Computed values

At the r²SCAN+U+rVV10 level, C4H12CoO9 (Cc) shows a pressure derivative of the band gap of -123 meV/GPa, a theoretical hydrostatic deformation potential of the gap (dE_g/dlnV) of 3.04 eV, a theoretical change in the smallest direct energy gap per unit volumetric strain of 3.04 eV, a volume scaling exponent of the magnetic moment of 0.00 and a bulk modulus under hydrostatic loading of 24.6 GPa.
At the DFT (r2SCAN) level, LaY3Sc4O12 (Pm) shows a pressure derivative of the band gap of 9.2 meV/GPa, a theoretical hydrostatic deformation potential of the gap (dE_g/dlnV) of -1.59 eV, a theoretical change in the smallest direct energy gap per unit volumetric strain of -1.59 eV and a bulk modulus under hydrostatic loading of 174 GPa.